Calculated properties

formula	space group	case	method	remark	result
Li4SrP2	R-3m	Sm on Sr's site	r2SCAN with HSE06 band edges	4f levels left out	transition level ε(+/0) measured from the VBM 1.62 eV; transition level ε(+/0) measured down from the CBM 0.03 eV
alpha-arsenic(III) telluride	C2/m	I_Te, Wyckoff 4i, at 0.28 0 0.34 in direct coordinates	r2SCAN+rVV10 with HSE06 band edges	further charges may be stable	transition level ε(+/-) measured from the VBM 0.43 eV; transition level ε(+/-) measured down from the CBM 0.33 eV
ordered MgTe0.25Se0.75	R3m	Br_Se, crystallographic site 3a located at 0, 0, 0.55	HSE	-	transition level ε(+/0) measured from the VBM 2.39 eV; transition level ε(+/0) measured down from the CBM 0.06 eV
ZrHfCa2O6	P2_1/c	Er_Ca	r2SCAN with HSE06 band edges	further charges may be stable; 4f levels left out	transition level ε(+/0) measured from the VBM 5.50 eV; transition level ε(+/0) measured down from the CBM 0.35 eV
a-La2Hf2O7	-	Ag_i, site average	HSE	this method failed its lab check; a learned potential made the glass	transition level ε(0/-) measured from the VBM 3.55 eV; transition level ε(0/-) measured down from the CBM 1.78 eV; transition level ε(+/-) measured from the VBM 3.86 eV; transition level ε(+/-) measured down from the CBM 1.47 eV
rhombohedral lanthanum gallium oxide	R-3c	V_La	r2SCAN with HSE06 band edges	further charges may be stable	transition level ε(3+/+) measured from the VBM 0.25 eV; transition level ε(3+/+) measured down from the CBM 5.22 eV; transition level ε(2-/3-) measured from the VBM 1.35 eV; transition level ε(2-/3-) measured down from the CBM 4.12 eV
RuTaAs	F-43m	N_As	r2SCAN with HSE06 band edges	further charges may be stable	transition level ε(2-/3-) measured from the VBM 1.14 eV; transition level ε(2-/3-) measured down from the CBM 0.19 eV; transition level ε(3-/4-) measured from the VBM 1.20 eV; transition level ε(3-/4-) measured down from the CBM 0.13 eV
BaCl2·H2O	Pnma	F_O	HSE	-	transition level ε(+/-) measured from the VBM 3.01 eV; transition level ε(+/-) measured down from the CBM 3.61 eV
BiSr4I5	C2/m	Te_Bi	r2SCAN+rVV10 with HSE06 band edges	-	transition level ε(+/0) measured from the VBM 1.88 eV; transition level ε(+/0) measured down from the CBM 0.11 eV